Computed values

We ran DFT-r2SCAN on trigonal Li3GeSb3Te7 [P3m1, trigonal] and found that its conventional cell volume is 421.1 Å³, its number of atoms in the cell is 14 and its volume per atom is 30.08 Å³.